* Sr2AgO2Cl in R-3m: r²SCAN net magnetic moment μ 0.00 μB/atom
* RaHgPo2 in I4/mcm: r2SCAN+rVV10 net magnetic moment μ 0.00 μB/atom
* CrMoO6 in Imm2: r2SCAN+U net magnetic moment μ 0.00 μB/atom
* Na2CdSe2 in P2/m: r2SCAN+rVV10 net magnetic moment μ 0.00 μB/atom
* MgIn2Se4 in P2_1/m: r²SCAN net magnetic moment μ 0.00 μB/atom
* Co21Ir2Pt6 in C2/m: r²SCAN (remark: the magnetic order is undecided) net magnetic moment μ 1.55 μB/atom
* Li3W2N4 in R-3m: r²SCAN net magnetic moment μ 0.00 μB/atom
* CsK2As7P4 in P1: r2SCAN+rVV10 net magnetic moment μ 0.00 μB/atom
* Mn2TiMoO6 in P1: r2SCAN+U net magnetic moment μ 0.00 μB/atom
* RbCo2F6 in P21/m: r2SCAN+U net magnetic moment μ 0.11 μB/atom
* KFeO(SO4) in Cc: r²SCAN net magnetic moment μ 0.00 μB/atom
* YHfZr2N4 in R3m: r²SCAN net magnetic moment μ 0.00 μB/atom
* LiVSiO5 in Cmme: r2SCAN+U net magnetic moment μ 0.00 μB/atom
* Mn5C2 in C2/c: r²SCAN net magnetic moment μ 0.18 μB/atom
* Ra2MgMoO6 in P63mc: r²SCAN net magnetic moment μ 0.00 μB/atom
* PtGeSe in Pca2_1: HSE06 net magnetic moment μ 0.00 μB/atom